First-principles data

- Y3Rh2Ga (space group P4/mmm): r2SCAN formation enthalpy -0.80 eV per atom
- Rh2PdSi2 (space group P4/mbm, no. 127): r2SCAN density of electronic states at ε_F 0.37 per eV per atom
- trigonal Ag2F(01-11)/cubic CaO(100) interface: r2SCAN+rVV10 with HSE06 band edges (remark: this method failed a lab check: a barrier's change between two metals on one substrate) electron Schottky barrier 3.25 eV, hole Schottky barrier 2.06 eV
- Pt3Au (space group Pm-3m, no. 221): r2SCAN ħω_p 6.89 eV, rms electron group velocity at E_F 5.58 ×10⁵ m/s, interconnect figure of merit ρλ 6.45 ×10⁻¹⁶ Ω m²
- K2Mg3SiP4 (space group C222): r2SCAN electron occupation of the 3p subshell per potassium atom 6.0, occupied K 3p band centre relative to the VBM -14.30 eV, electron occupation of the 3p subshell per silicon atom 2.5, electron occupation of the 3p subshell per phosphorus atom 4.5, occupied P 3p band centre relative to the VBM -1.95 eV
- HfTi2Al3 (space group Cmmm, no. 65): r2SCAN density of electronic states at ε_F 0.61 per eV per atom
- HfP2Se6 (space group R3, no. 146): r2SCAN and r2SCAN+rVV10 high-frequency dielectric constant 7.21, ionic part of the relative permittivity 2.65, index of refraction 2.69, refractive index anisotropy (Δn) 0.573, optical reflectivity at photon energies below E_g 0.209, electronic part of the polarisability (α_el) 38.9 Å³ per formula unit
- Bi2Sn3Te6 (space group R-3m, no. 166): r2SCAN+rVV10 formation enthalpy -0.26 eV per atom